formula & space group & functional & result \\
\hline
Sc₃K₃TeSe₅ & Cm, #8 & TM & conventional cell volume 639.2 Å³; number of formula units Z 2 \\
Ba2RhCu2 & R-3m & r2SCAN+SOC & unit cell volume (hexagonal axes) 462.3 Å³; number of atoms in the cell 15 \\
Ta₃CaO₆ & Immm, #71 & r²SCAN & unit cell volume 481.2 Å³; number of atoms in the cell 40 \\
In₃Ru₂Ta₃ & P6̄2m, #189 & HSE06 & unit cell volume (Z = 1) 144.3 Å³ \\
KO₃Br & R3m, #160 & PET-OMat-S (machine-learned potential) & volume of the conventional unit cell (hexagonal axes) 284.0 Å³; number of atoms in the cell 15; volume per atom 18.94 Å³ \\
MoWSe₄ & P6̄m2, #187 & rev-vdW-DF2 & unit cell volume 123.3 Å³; number of formula units Z 1 \\
InAl₅As₅P & Cm, #8 & PET-OMat-S (machine-learned potential) & volume of the conventional unit cell (Z = 2) 574.8 Å³ \\
PbTi₄C₂Se & P6̄m2, #187 & r²SCAN & unit cell volume (Z = 1) 116.1 Å³; volume per atom 14.51 Å³ \\